[r²SCAN] HfNiRhIn intermetallic [F-43m]: reflectance dip wavelength = 590 nm, dip reflectivity R_dip = 39 %